Simulation summary

tetragonal Sr4MgS5 (space group I4/mmm, No. 139) was studied in PET-MAD-S 1.6 (machine-learned potential), where its cell volume V equals 518.0 Å³ and its number of atoms in the cell equals 20.

cubic Sr2MgGa (space group Fm-3m, No. 225) was studied in DFT-r2SCAN, where its cell volume V equals 515.7 Å³ and its number of atoms in the cell equals 16.

Within DFT-PBEsol, orthorhombic Ti6Co5Ni (space group Immm, No. 71) is found to have a unit cell volume of 306.1 Å³ and a number of formula units Z of 2.

Within r²SCAN+SOC, AgRu2 (space group I4/mcm) is found to have a volume of the unit cell (12 atoms) of 191.1 Å³.

Within SevenNet-l3i5+D3(BJ) (machine-learned potential), hexagonal Al2SeS (space group P-6m2, No. 187) is found to have a unit cell volume (8 atoms) of 182.0 Å³.

Within DFT-r2SCAN, monoclinic YScO4 (space group Cm, No. 8) is found to have a volume of the unit cell (Z = 2) of 140.7 Å³.

Within DFT-PBE, tetragonal BaS3 (space group P-421m, No. 113) is found to have a cell volume (8 atoms) of 203.9 Å³.

trigonal Mg2B (space group P-3m1, No. 164) was studied in DFT-PBEsol, where its unit-cell volume (Z = 2) equals 94.50 Å³.

tetragonal GeS2 (space group P42/mnm, No. 136) was studied in DFT-HSE06, where its conventional cell volume equals 121.5 Å³, its number of atoms in the cell equals 6 and its volume per atom equals 20.25 Å³.

Within vdW-DF3-opt2, monoclinic BaCO3 (space group P21/m) is found to have a volume of the conventional unit cell (Z = 2) of 155.1 Å³.

hexagonal Ga2TeSe (space group P63mc, No. 186) was studied in r²SCAN+D3(BJ), where its conventional cell volume equals 438.5 Å³ and its number of formula units Z equals 4.

Within MACE-MPA-0 (machine-learned potential), tetragonal Zn4ZrP2Bi2 (space group P4/mmm, No. 123) is found to have a unit cell volume of 209.8 Å³, a number of formula units Z of 1 and a volume per atom of 23.31 Å³.

Within DFT-PBEsol, rhombohedral Hg4Zn3Se2Te5 (space group R3m, No. 160) is found to have a conventional cell volume (hexagonal axes) of 1263 Å³ and a number of atoms in the cell of 42.

Within r²SCAN+U, monoclinic Fe2VO5 (space group C2/c, No. 15) is found to have a unit cell volume (32 atoms) of 393.0 Å³.

Within DFT-HSE06, orthorhombic PbHfO3 (space group Ima2, No. 46) is found to have a volume of the unit cell (Z = 4) of 300.7 Å³.

tetragonal Rb2NbOF5 (space group I4mm, No. 107) was studied in DFT-r2SCAN, where its conventional cell volume equals 337.7 Å³ and its number of formula units Z equals 2.

orthorhombic Ba3Cu (space group Cmmm, No. 65) was studied in DFT-r2SCAN, where its cell volume V (8 atoms) equals 434.2 Å³ and its volume per atom equals 54.27 Å³.

Within SevenNet-l3i5 (machine-learned potential), tetragonal Ba2Bi2O5 (space group P4/mmm, No. 123) is found to have a cell volume V (Z = 1) of 169.2 Å³.

rock-salt InN (space group Fm-3m, No. 225) was studied in TPSS, where its cell volume V equals 102.9 Å³ and its number of formula units Z equals 4.

Within DFT-r2SCAN, hexagonal AgNi2SnTe2 (space group P63/mmc, No. 194) is found to have a unit cell volume of 242.9 Å³ and a number of formula units Z of 2.

Within DFT-r2SCAN, CaYPt2 (space group P4/mmm) is found to have a volume of the unit cell (Z = 1) of 84.58 Å³.

orthorhombic Ba4CoTa10O30 (space group Imm2, No. 44) was studied in r²SCAN+U, where its cell volume (Z = 2) equals 1209 Å³.

trigonal RuRh2 (space group P-3m1, No. 164) was studied in PET-OMat-S (machine-learned potential), where its cell volume V equals 41.86 Å³, its number of atoms in the cell equals 3 and its volume per atom equals 13.95 Å³.

orthorhombic Mn2FeCoNi8 (space group Fmmm, No. 69) was studied in MACE-MPA-0 (machine-learned potential) (remark: not the ground state), where its volume of the unit cell equals 545.4 Å³ and its number of atoms in the cell equals 48.

NbAu (space group P4/nmm) was studied in DFT-PBEsol, where its conventional cell volume equals 139.2 Å³ and its number of formula units Z equals 4.

tetragonal CaMg2Sn2 (space group P4/nmm, No. 129) was studied in DFT-r2SCAN, where its volume of the unit cell (Z = 2) equals 268.4 Å³.

KNbSe2 (space group P-6m2) was studied in r²SCAN+rVV10, where its cell volume (4 atoms) equals 90.12 Å³.

Within DFT-r2SCAN, rhombohedral Ag3SF (space group R3, No. 146) is found to have a unit cell volume (hexagonal axes) of 289.3 Å³ and a number of atoms in the cell of 15.

Within r²SCAN+rVV10, orthorhombic ErH2(BH4) (space group Ibam, No. 72) is found to have a unit-cell volume (Z = 4) of 268.2 Å³.

B32 LiCd was studied in MACE-MPA-0 (machine-learned potential), where its cell volume V (16 atoms) equals 307.5 Å³ and its volume per atom equals 19.22 Å³.

Within PET-MAD-S 1.6+D3(BJ) (machine-learned potential), monoclinic Sb4S3Se3 (space group P2/m, No. 10) is found to have a cell volume of 259.5 Å³ and a number of atoms in the cell of 10.

LaYO2Te (space group I4mm) was studied in DFT-PBEsol, where its unit cell volume equals 200.9 Å³ and its number of atoms in the cell equals 10.